DFT results

formula; symmetry; method; gain of a spin spiral over the lowest collinear order [meV per magnetic atom]; angle from collinear of the spiral's nearest spins that turn [°]; twist of the spin spiral [° per nm]
FeAlRh2O6; Cm; r2SCAN+U; 0.0; 0.00; 0